First-principles data

Formula & Space group & System & Method & Remark & Result \\
\hline
ZnInSbF₆ & P3 & - & r2SCAN+rVV10 & - & elastic modulus c15 -4.0 GPa \\
SnGeSi3 & R-3m & Mg substituting for Sn, 1 in 6 & PBEsol & doubtful: it relaxed to a cell whose proportions differ from the given one's by over 8% & density of electronic states g(E) within roughly 0.4 eV on either side of the Fermi level 0.160 states/eV per atom \\
Rb₂ReO₄ & C2/m & - & HSE06 & - & calculated lowest direct bandgap 2.29 eV \\
alpha-CO & - & uniaxial strain ∥ [001]: -1.2% & r2SCAN+D4 & doubtful: the cell may not be fully relaxed & E_strain 1.030 meV per atom; uniaxial tensile stress (negative in compression) 0.097 GPa \\
SrCr10O15 & Cmce & - & r2SCAN+U & - & max. atomic moment 2.76 Bohr magnetons; saturation magnetization 0.00 T; energetic preference for ferromagnetism over the lowest-lying alternative ordering -72 meV per magnetic atom \\
Li₂PbI₄ & C2/m & - & HSE06 & - & calculated band gap 3.13 eV \\
TiFe2 on ZnO(0001) & - & - & r2SCAN with HSE06 band edges & this method failed its lab check & electron Schottky barrier -0.95 eV; hole Schottky barrier 3.45 eV \\
ZrTi4N2 & R-3m & - & r2SCAN+D4 & - & volume 13.8 Å3/atom \\
NbFe₅ & F4̄3m & - & r²SCAN & - & saturation magnetization 1.74 T; spin polarization at E_F -23 % \\
C21H15BiO6 & R3 & - & HSE06 & - & calculated lowest direct bandgap 4.38 eV; bandgap calculated with spin–orbit coupling (SOC) 4.23 eV; calculated SOC-corrected minimum direct gap 4.25 eV \\
Ti8C3N5 & P-1 & neutral N vacancy (site 1 of 3), 32-atom cell, from the pure elements & PET-MAD-S 1.6 (machine-learned potential) & - & formation enthalpy 3.02 eV \\
SrLaCuSe₃ & Cmcm & - & r2SCAN+rVV10 shifted to the HSE06 gap & - & refractive index in the long-wavelength limit 2.55; high-frequency dielectric constant 6.48; index of refraction at 589 nm 2.76; Δn(λ → ∞) 0.077; optical birefringence at 589 nm 0.080; threshold energy for direct absorption of 1 per micrometer 2.57 eV \\
Ni₃Pt₂Zn₄ & C2/m & - & r²SCAN & - & mean Ni Bader volume 11.5 Å³; mean Pt Bader volume 18.5 Å³; mean Zn Bader volume 10.7 Å³ \\
CdZnSSe & P63mc & - & PBEsol & - & volume 23.6 Å3/atom \\
HfPtCuAl & F4̄3m & - & r²SCAN & - & mean Hf Bader volume 12.7 Å³; mean Pt Bader volume 26.6 Å³; mean Cu Bader volume 14.9 Å³; mean Al Bader volume 8.3 Å³ \\
Y₂FeCo & Amm2 & - & r²SCAN & - & Fermi-level density of states 0.79 per eV per atom \\
BaAgSeI & R3̄m & - & HSE06 & - & calculated band gap 2.42 eV \\
ordered Hf₀.₅Zr₀.₅O₂ & Pc & Ti at the Hf position neighboring a H interstitial, atomically ordered alloy & HSE06 & - & E_b (positive means attraction) for Ti(Hf)• + Hᵢ• → (Ti(Hf)-Hᵢ)•• 0.14 eV; E_b (positive means attraction) for Ti(Hf)× + Hᵢ• → (Ti(Hf)-Hᵢ)• 0.15 eV; E_b (positive means attraction) for Ti(Hf)′ + Hᵢ• → (Ti(Hf)-Hᵢ)× 0.50 eV; E_b (positive means attraction) for Ti(Hf)′ + Hᵢ′ → (Ti(Hf)-Hᵢ)′′ 0.01 eV; E_b (positive means attraction) for Ti(Hf)′′ + Hᵢ′ → (Ti(Hf)-Hᵢ)′′′ -0.02 eV \\
BaCo2P2 & I4/mmm & - & r²SCAN & - & shear modulus G 54.2 GPa; Young's modulus 135 GPa; lateral contraction ratio ν 0.25; calculated density 5.90 g/cm^3; incompressibility K 89.3 GPa; universal anisotropy index A^U 0.38 \\
ZnMnTa₂O₈ & C2 & - & r2SCAN+U & - & energy separation between the spin-up and spin-down valence band maxima 0.09 eV; energy separation between the spin-up and spin-down conduction band minima 1.00 eV \\
K₃SbBr₆ & Fm3̄m & - & PBEsol & - & calculated minimum direct energy gap 2.792 eV \\
Sc₂Cr₂Ge₂C & I4/mmm & - & r²SCAN & - & logarithmic volume derivative of the magnetic moment 1.36; incompressibility K 99.5 GPa \\
Cu₄In₃AuSn₄ & I4̄2m & - & r²SCAN & - & volume 20.8 Å3/atom \\
ordered Mg₀.₇₅Zn₀.₂₅Po & P4̄3m & - & r2SCAN+rVV10 & - & η_Q(Po) 0.00 \\
Bi₄SnTe₇ & P3̄m1 & - & HSE06+D3 & - & calculated band gap 0.59 eV \\
La₁₅Mg₄In & P4/mmm & - & r²SCAN & - & ε_2 at 0.5 eV excluding the intraband (Drude) term 52; ε_2 at 0.75 eV excluding the intraband (Drude) term 43; ε_2 at 1 eV excluding the intraband (Drude) term 46; ε_2 at 1.25 eV excluding the intraband (Drude) term 41; ε_2 at 1.5 eV excluding the intraband (Drude) term 36; ε_2 at 2 eV excluding the intraband (Drude) term 21 \\
Sr2Au4Ge3Si & P-4m2 & (112) surface, ending in AuGe over Sr2Au2GeSi & r²SCAN & - & specific surface energy 0.70 J m-2 \\
ordered Sn₀.₂₅Ge₀.₇₅ & R3̄m & - & PBEsol & - & heat of formation 0.04 eV atom⁻¹ \\
Fe2Co5 & C2/m & - & r²SCAN & - & shear modulus G 113 GPa; Young's modulus 285 GPa \\
Zr & P63/mmc & - & r²SCAN & - & interband ε_2 averaged over 800–2500 nm 50 \\
NaPu(PO4)2 & C2/m & - & r2SCAN+U & - & principal EFG component V_zz at the Na site -2.33 ×10²¹ V/m²; η_Q(Na) 0.09; magnitude of C_Q(Na) 5.86 MHz; highest Na NQR frequency 2.93 MHz; principal EFG component V_zz at the P site -5.18 ×10²¹ V/m²; η_Q(P) 0.28 \\
Na₂InGaSe₄ & I4̄ & (100) facet, 16.8 Å thick film & BEEF-vdW & - & E_vac − E_CBM 4.31 eV \\